Calculated properties

r²SCAN run on Cu6YO8Br (space group Fm-3m) finished: 4d-projected local density of states at the Fermi level per eV per yttrium atom = 0.009, 3d-projected local density of states at the Fermi level per eV per copper atom = 0.13, 4p-projected local density of states at the Fermi level per eV per bromine atom = 0.026, 2p-projected local density of states at the Fermi level per eV per oxygen atom = 0.12
r²SCAN run on Zn3Mo (space group P63/mmc) finished: 4d-projected local density of states at the Fermi level per eV per molybdenum atom = 0.49, 3d-projected local density of states at the Fermi level per eV per zinc atom = 0.008
r²SCAN run on La3Rh4Pb13 (space group Pm-3n) finished: 5d-projected local density of states at the Fermi level per eV per lanthanum atom = 0.36, 4f-projected local density of states at the Fermi level per eV per lanthanum atom = 0.087, 4d-projected local density of states at the Fermi level per eV per rhodium atom = 0.36, 6s-projected local density of states at the Fermi level per eV per lead atom = 0.060, 6p-projected local density of states at the Fermi level per eV per lead atom = 0.27
r²SCAN run on Ca12Au6Al (space group Im-3) finished: 3d-projected local density of states at the Fermi level per eV per calcium atom = 0.59, 5d-projected local density of states at the Fermi level per eV per gold atom = 0.033, 3p-projected local density of states at the Fermi level per eV per aluminum atom = 1.16
r²SCAN run on Pt5Pd5Nb2 (space group C2/m) finished: 4d-projected local density of states at the Fermi level per eV per niobium atom = 0.57, 4d-projected local density of states at the Fermi level per eV per palladium atom = 0.35, 5d-projected local density of states at the Fermi level per eV per platinum atom = 0.40
r²SCAN run on Co5Si (space group P4/mmm) finished: 3d-projected local density of states at the Fermi level per eV per cobalt atom = 0.60, 3p-projected local density of states at the Fermi level per eV per silicon atom = 0.14
r²SCAN run on La2MgSn2 (space group P4/mbm) finished: 5d-projected local density of states at the Fermi level per eV per lanthanum atom = 0.70, 4f-projected local density of states at the Fermi level per eV per lanthanum atom = 0.051, 5s-projected local density of states at the Fermi level per eV per tin atom = 0.002, 5p-projected local density of states at the Fermi level per eV per tin atom = 0.15
r²SCAN run on AlZn6Ag5 (space group Immm) finished: 4d-projected local density of states at the Fermi level per eV per silver atom = 0.036, 3d-projected local density of states at the Fermi level per eV per zinc atom = 0.006, 3p-projected local density of states at the Fermi level per eV per aluminum atom = 0.40
r²SCAN run on URu3B2 (space group P6/mmm) finished: 6d-projected local density of states at the Fermi level per eV per uranium atom = 0.27, 5f-projected local density of states at the Fermi level per eV per uranium atom = 1.75, 4d-projected local density of states at the Fermi level per eV per ruthenium atom = 0.28, 2p-projected local density of states at the Fermi level per eV per boron atom = 0.10
r2SCAN+rVV10 run on AuSrSbSe3 (space group P21/m) finished: 4d-projected local density of states at the Fermi level per eV per strontium atom = 0.023, 5d-projected local density of states at the Fermi level per eV per gold atom = 0.11, 5s-projected local density of states at the Fermi level per eV per antimony atom = 0.004, 5p-projected local density of states at the Fermi level per eV per antimony atom = 0.007, 4p-projected local density of states at the Fermi level per eV per selenium atom = 0.070
r²SCAN run on Cu2NiFe (space group R3m) finished: 3d-projected local density of states at the Fermi level per eV per iron atom = 0.74, 3d-projected local density of states at the Fermi level per eV per nickel atom = 0.70, 3d-projected local density of states at the Fermi level per eV per copper atom = 0.11
r²SCAN run on RhNiFeMo (space group I-4m2) finished: 4d-projected local density of states at the Fermi level per eV per molybdenum atom = 0.86, 3d-projected local density of states at the Fermi level per eV per iron atom = 0.50, 3d-projected local density of states at the Fermi level per eV per nickel atom = 0.36, 4d-projected local density of states at the Fermi level per eV per rhodium atom = 0.32
r2SCAN+U run on Rb2NiRh3F12 (space group R-3m) finished: 3d-projected local density of states at the Fermi level per eV per nickel atom = 0.011, 4d-projected local density of states at the Fermi level per eV per rhodium atom = 1.17, 2p-projected local density of states at the Fermi level per eV per fluorine atom = 0.086
r²SCAN run on RhLiNaO3 (space group C2/m) finished: 4d-projected local density of states at the Fermi level per eV per rhodium atom = 1.92, 2p-projected local density of states at the Fermi level per eV per oxygen atom = 0.44
r2SCAN+rVV10 run on Ba6Te3SeBr2 (space group C2/m) finished: 5d-projected local density of states at the Fermi level per eV per barium atom = 0.63, 5s-projected local density of states at the Fermi level per eV per tellurium atom = 0.001, 5p-projected local density of states at the Fermi level per eV per tellurium atom = 0.036, 4p-projected local density of states at the Fermi level per eV per selenium atom = 0.037, 4p-projected local density of states at the Fermi level per eV per bromine atom = 0.027
r²SCAN run on Sc2HfAl3 (space group Imma) finished: 3d-projected local density of states at the Fermi level per eV per scandium atom = 0.97, 5d-projected local density of states at the Fermi level per eV per hafnium atom = 0.96, 3p-projected local density of states at the Fermi level per eV per aluminum atom = 0.25
r²SCAN run on Nb2TaTi2B6 (space group Cmmm) finished: 3d-projected local density of states at the Fermi level per eV per titanium atom = 0.40, 5d-projected local density of states at the Fermi level per eV per tantalum atom = 0.22, 4d-projected local density of states at the Fermi level per eV per niobium atom = 0.39, 2p-projected local density of states at the Fermi level per eV per boron atom = 0.041
r²SCAN run on Ni6CuB2 (space group Immm) finished: 3d-projected local density of states at the Fermi level per eV per nickel atom = 0.57, 3d-projected local density of states at the Fermi level per eV per copper atom = 0.18, 2p-projected local density of states at the Fermi level per eV per boron atom = 0.15
r²SCAN run on PtCrTi2 (space group P4/mmm) finished: 3d-projected local density of states at the Fermi level per eV per titanium atom = 0.48, 3d-projected local density of states at the Fermi level per eV per chromium atom = 0.54, 5d-projected local density of states at the Fermi level per eV per platinum atom = 0.23
r²SCAN run on Nb7Ta5 (space group Cmmm) finished: 5d-projected local density of states at the Fermi level per eV per tantalum atom = 1.13, 4d-projected local density of states at the Fermi level per eV per niobium atom = 1.16
r²SCAN run on ZrAsH (space group P-6m2) finished: 4d-projected local density of states at the Fermi level per eV per zirconium atom = 0.007, 4s-projected local density of states at the Fermi level per eV per arsenic atom = 0.00, 4p-projected local density of states at the Fermi level per eV per arsenic atom = 0.00, 1s-projected local density of states at the Fermi level per eV per hydrogen atom = 0.00
r²SCAN run on Zn2Ag4Ba (space group I4/mmm) finished: 5d-projected local density of states at the Fermi level per eV per barium atom = 0.76, 4d-projected local density of states at the Fermi level per eV per silver atom = 0.029, 3d-projected local density of states at the Fermi level per eV per zinc atom = 0.005
r²SCAN run on In8Zn3Mg3 (space group Immm) finished: 3d-projected local density of states at the Fermi level per eV per zinc atom = 0.009, 5s-projected local density of states at the Fermi level per eV per indium atom = 0.10, 5p-projected local density of states at the Fermi level per eV per indium atom = 0.38
r²SCAN run on Ba2PtAuZn (space group P21/m) finished: 5d-projected local density of states at the Fermi level per eV per barium atom = 0.79, 5d-projected local density of states at the Fermi level per eV per platinum atom = 0.23, 5d-projected local density of states at the Fermi level per eV per gold atom = 0.057, 3d-projected local density of states at the Fermi level per eV per zinc atom = 0.006
r²SCAN run on Sc2PdAu (space group Fm-3m) finished: 3d-projected local density of states at the Fermi level per eV per scandium atom = 0.77, 4d-projected local density of states at the Fermi level per eV per palladium atom = 0.21, 5d-projected local density of states at the Fermi level per eV per gold atom = 0.11
r²SCAN run on Rh12La4B3As (space group Im-3m) finished: 5d-projected local density of states at the Fermi level per eV per lanthanum atom = 0.079, 4f-projected local density of states at the Fermi level per eV per lanthanum atom = 0.009, 4d-projected local density of states at the Fermi level per eV per rhodium atom = 0.93, 2p-projected local density of states at the Fermi level per eV per boron atom = 0.031, 4s-projected local density of states at the Fermi level per eV per arsenic atom = 0.002, 4p-projected local density of states at the Fermi level per eV per arsenic atom = 0.063
r²SCAN run on YSc5 (space group R32) finished: 4d-projected local density of states at the Fermi level per eV per yttrium atom = 0.70, 3d-projected local density of states at the Fermi level per eV per scandium atom = 0.76
r²SCAN run on Hf2ZrNi4As4 (space group Pm) finished: 5d-projected local density of states at the Fermi level per eV per hafnium atom = 0.22, 4d-projected local density of states at the Fermi level per eV per zirconium atom = 0.25, 3d-projected local density of states at the Fermi level per eV per nickel atom = 0.17, 4s-projected local density of states at the Fermi level per eV per arsenic atom = 0.006, 4p-projected local density of states at the Fermi level per eV per arsenic atom = 0.068
r²SCAN run on Cu3Mo4Sc2C3 (space group C2/c) finished: 3d-projected local density of states at the Fermi level per eV per scandium atom = 0.57, 4d-projected local density of states at the Fermi level per eV per molybdenum atom = 0.78, 3d-projected local density of states at the Fermi level per eV per copper atom = 0.17, 2p-projected local density of states at the Fermi level per eV per carbon atom = 0.12
r²SCAN run on GaPtY2 (space group P4/mmm) finished: 4d-projected local density of states at the Fermi level per eV per yttrium atom = 0.48, 5d-projected local density of states at the Fermi level per eV per platinum atom = 0.23, 4s-projected local density of states at the Fermi level per eV per gallium atom = 0.046, 4p-projected local density of states at the Fermi level per eV per gallium atom = 0.36
r²SCAN run on Al6CrLi (space group P4/mmm) finished: 3d-projected local density of states at the Fermi level per eV per chromium atom = 0.40, 3p-projected local density of states at the Fermi level per eV per aluminum atom = 0.15
r²SCAN run on GaCoCe (space group C2/m) finished: 5d-projected local density of states at the Fermi level per eV per cerium atom = 0.40, 4f-projected local density of states at the Fermi level per eV per cerium atom = 0.91, 3d-projected local density of states at the Fermi level per eV per cobalt atom = 0.32, 4s-projected local density of states at the Fermi level per eV per gallium atom = 0.016, 4p-projected local density of states at the Fermi level per eV per gallium atom = 0.16